DFT results

formula  symmetry  method  result
Ni2ZnPb4  C2/m  HSE06  conventional cell volume 306.4 Å³; number of atoms in the cell 14
Ta2MnFe  P4/mmm  PET-OMat-S (machine-learned potential)  cell volume V (4 atoms) 57.34 Å³
SnTe2  P63/mmc  r²SCAN+rVV10  conventional cell volume 186.2 Å³; number of atoms in the cell 6
AuAs  Cmcm  SOGGA  unit cell volume (Z = 4) 166.8 Å³
NiPd2Cu3  P4/mmm  r²SCAN  volume of the conventional unit cell 75.00 Å³; number of atoms in the cell 6
ZrTa3Si4  Pm  PBEsol  cell volume 124.5 Å³; number of formula units Z 1; volume per atom 15.56 Å³
Ti5Mo4  P-3m1  r²SCAN  cell volume V (Z = 1) 144.7 Å³
Pd8Si  I4/mmm  r²SCAN  unit cell volume 261.5 Å³; number of atoms in the cell 18
AgTi2Se4  P2/m  r²SCAN  unit-cell volume 153.4 Å³; number of formula units Z 1
CsRbGa2H8  R-3m  r²SCAN  unit cell volume (hexagonal axes) 676.8 Å³; number of formula units Z 3
Ti3MoCo2  P4/mmm  PBEsol  unit cell volume (6 atoms) 81.23 Å³
Zn5Se2Te3  I-4m2  PBE  volume of the unit cell 541.7 Å³; number of formula units Z 2; volume per atom 27.09 Å³
Ni2O3  R-3c  r²SCAN  cell volume V (hexagonal axes, Z = 6) 267.0 Å³; volume per atom 8.900 Å³
PdPt3  Pm-3m  PBE  volume of the conventional unit cell 61.97 Å³; number of formula units Z 1
SrCuC  Pmmn  r²SCAN  unit cell volume 359.1 Å³; number of formula units Z 6; volume per atom 19.95 Å³
NaBiO2  R-3m  WC  volume of the unit cell (hexagonal axes, 12 atoms) 183.3 Å³